CsBaCoF6 in F-43m was studied in r2SCAN+U, where its calculated density equals 5.04 g cm⁻³ and its energy above the convex hull of competing phases equals 36 meV/atom.
Hf$_{17}$Ge$_{18}$ in P2$_{1}$ was studied in DFT-PBEsol, where its calculated density equals 11.34 g cm⁻³, its energy above the convex hull of competing phases equals 41 meV/atom and its D(E$_{F}$) equals 0.32 per eV per atom.
Within DFT (r2SCAN), CaAu$_{6}$Ge$_{2}$ in P4/mmm is found to have a calculated density of 13.1 g cm⁻³.
SrCr3Ga5 in P3m1 was studied in DFT (r2SCAN), where its calculated density equals 5.93 g cm⁻³, its energy above the convex hull of competing phases equals 26 meV/atom, its cohesive energy of the solid equals 3.21 eV/atom and its D(E$_{F}$) equals 0.35 per eV per atom.
Within DFT (r2SCAN), RbYPt$_{4}$ in R$\bar{3}$m is found to have a calculated density of 13.31 g cm⁻³, an energy above the convex hull of competing phases of 59 meV/atom, a cohesive energy of the solid of 5.30 eV/atom and a D(E$_{F}$) of 0.60 per eV per atom.
Within DFT (r2SCAN), Co$_{2}$Ga in I4/mmm is found to have a calculated density of 8.85 g cm⁻³, a cohesive energy of the solid of 4.16 eV/atom and a D(E$_{F}$) of 0.69 per eV per atom.
Cd$_{4}$Sn$_{3}$S$_{2}$Te$_{5}$ in Cm was studied in DFT-PBEsol, where its calculated density equals 5.980 g cm⁻³, its nearest-neighbor distance averaged over all atoms equals 2.730 Å, its a-axis lattice constant equals 17.31 Å, its b equals 4.340 Å, its cell length c equals 11.57 Å and its β (conventional cell) equals 105.5 °.
amorphous 52.4Al$_{2}$O$_{3}$–38.1Y$_{2}$O$_{3}$–9.5ZrO$_{2}$ (mol%) was studied in r2SCAN+rVV10 (remark: a learned potential made the glass), where its mass density (ρ) equals 4.20 g cm⁻³.
Sn$_{4}$As$_{2}$Se in C2/m was studied in r2SCAN+rVV10, where its calculated density equals 6.52 g cm⁻³, its energy above the convex hull of competing phases equals 28 meV/atom, its cohesive energy of the solid equals 3.41 eV/atom and its D(E$_{F}$) equals 0.20 per eV per atom.
Pt$_{4}$AgZn$_{3}$ in I4/mmm was studied in DFT (r2SCAN), where its calculated density equals 15.27 g cm⁻³, its nearest-neighbor distance averaged over all atoms equals 2.674 Å, its a-axis lattice constant equals 4.032 Å, its cell length c equals 14.50 Å and its avg. NN distance at the Ag site (12 neighbors) equals 2.805 Å.
Within DFT (r2SCAN), Sc$_{4}$S in R$\bar{3}$m is found to have a calculated density of 3.08 g cm⁻³, an energy above the convex hull of competing phases of 63 meV/atom, a cohesive energy of the solid of 4.60 eV/atom and a D(E$_{F}$) of 0.71 per eV per atom.
Cu3Se4 in Amm2 was studied in DFT (r2SCAN), where its calculated density equals 5.83 g cm⁻³, its energy above the convex hull of competing phases equals 78 meV/atom, its cohesive energy of the solid equals 3.21 eV/atom and its D(E$_{F}$) equals 0.26 per eV per atom.